Calculated properties

When VO2F (Pnma) (at 300 K) is calculated with r²SCAN+rVV10, the frequency at 50% cumulative lattice thermal conductivity for 100 nm grains is 100 cm-1 and the frequency at 90% cumulative lattice thermal conductivity for 100 nm grains is 515 cm-1.
We ran r²SCAN+rVV10 on C14H26N2O12Zn (P-1) and found that its 2p orbital population per C atom (occupied states) is 2.7, its barycentre of the filled part of the C 2p band referenced to the valence band edge E_v is -4.75 eV, its 2p orbital population per O atom (occupied states) is 4.9 and its barycentre of the filled part of the O 2p band referenced to the valence band edge E_v is -3.39 eV.